Simulation summary

| compound | symmetry | method | density [g/cm³] | energy above competing phases [meV/atom] | cohesive energy [eV/atom] |
|---|---|---|---|---|---|
| Y₂ZrO₅ (yttrium zirconium oxide) | Pnma, No. 62 | r2SCAN | 5.31 | 85 | 7.28 |